When C30H24Cl6N4O8Zn2 [P-1] is calculated with r²SCAN+rVV10, the Pugh ratio (K/G) is 2.29, the longitudinal acoustic velocity is 3.40 km s⁻¹, the sound velocity vT (shear mode) is 1.79 km s⁻¹, the Debye velocity is 2.00 km s⁻¹, the θ_Debye is 267 K and the minimum phonon thermal conductivity is 0.78 W/(m·K).